trigonal SnSi5C3Ge3 in P3m1, #156 was studied in PET-MAD-S 1.6 (machine-learned potential), where its unit cell volume equals 182.3 Å³, its number of atoms in the cell equals 12 and its volume per atom equals 15.19 Å³.